[DFT-r2SCAN] B3 Cs1 F2 H2 O5 (P2_1/c, No. 14): r2SCAN gap without the coupling = 6.84 eV
[DFT-r2SCAN] YZnPS (R-3m): r2SCAN gap without the coupling = 1.37 eV
[DFT-r2SCAN] Ca1 F8 Sr3 (I4/mmm, No. 139): r2SCAN gap without the coupling = 7.62 eV
[DFT-r2SCAN] Ag1 Br1 Cl1 Cs1 (P4/nmm, No. 129): r2SCAN gap without the coupling = 2.50 eV
[DFT-r2SCAN] scheelite-type AgTcO4 (I41/a): r2SCAN gap without the coupling = 1.73 eV
[DFT-r2SCAN] Na3VO4·3H2O (R3, No. 146): r2SCAN gap without the coupling = 4.43 eV
[DFT-r2SCAN] GaPOSe3 (P1): r2SCAN gap without the coupling = 2.40 eV
[DFT-r2SCAN] C4H14Cl2N2O6Zn (C2/c, No. 15): r2SCAN gap without the coupling = 5.09 eV
[DFT-r2SCAN] Au2 F7 K1 (C2/c, No. 15): r2SCAN gap without the coupling = 2.45 eV
[DFT-r2SCAN] Br6 Cd1 Cs1 Rh1 (P312, No. 149): r2SCAN gap without the coupling = 2.05 eV
[DFT-r2SCAN] P1 Pt1 Sb1 (P2_13, No. 198): r2SCAN gap without the coupling = 0.47 eV
[DFT-r2SCAN] Na2MgGeS4 (I-4): r2SCAN gap without the coupling = 3.44 eV